Computed values

Sc5VN6 (space group P-3m1); PET-OMat-S (machine-learned potential); cell volume 131.9 Å³; number of atoms in the cell 12; volume per atom 11.00 Å³
PtIrNi2Al4 (space group #25); DFT-PBEsol; volume of the conventional unit cell (Z = 1) 102.8 Å³
CaZrPd4Bi2 (space group #166); DFT-PBEsol; unit-cell volume (hexagonal axes, Z = 3) 472.6 Å³
Sc8TeSe3 (space group I4mm); MACE-MPA-0 (machine-learned potential); volume of the unit cell 547.8 Å³; number of formula units Z 2